Simulation summary

crystal & space group & functional & ΔH$_{f}$ [eV/atom] & experiment \\
\hline
CaAl4O7 & C2/c & optB88-vdW & -3.35 & formation enthalpy -950.7 kcal/mol (298 K) \\
Y$_{2}$Au$_{2}$In & P4/mbm & r2SCAN & -0.91 & - \\
RuRhInSn & F$\bar{4}$3m & rev-vdW-DF2 & -0.20 & - \\
Ir$_{7}$Zn & Fm$\bar{3}$m & r2SCAN & -0.05 & - \\
Bi$_{8}$Te$_{3}$ & R$\bar{3}$m & r2SCAN+rVV10 & -0.12 & - \\
FeB-type LaSi & - & r2SCAN0 & -0.89 & formation enthalpy -130 kJ/mol (298 K) \\
AlHCl & I4/mmm & PET-MAD-S 1.6 (machine-learned potential) & -0.20 & - \\
K$_{4}$CdP$_{2}$ & R$\bar{3}$m & r2SCAN & -0.47 & - \\
PoO$_{2}$ & Pbca & HSE06+D3 & -0.96 & PoO2 (Fm-3m): formation enthalpy -60 kcal/mol, or -0.867 eV/atom (298 K) \\
Hf$_{2}$ZrNi & P4/mmm & r2SCAN+rVV10 & -0.19 & - \\
Ba$_{4}$ZnGa$_{3}$ & Pmm2 & r2SCAN & -0.39 & - \\
CsFeI$_{2}$Br & C2/m & r2SCAN & -1.19 & - \\
Fe$_{2}$OBr$_{2}$ & Fddd & r2SCAN+U & -1.03 & - \\
SrCrF$_{5}$ & C2/c & r2SCAN+U & -3.55 & - \\
NiCoGeO$_{4}$ & P4$_{1}$22 & r2SCAN+U & -1.60 & - \\
ScAlO$_{3}$ & C2/m & r2SCAN+rVV10 & -3.60 & - \\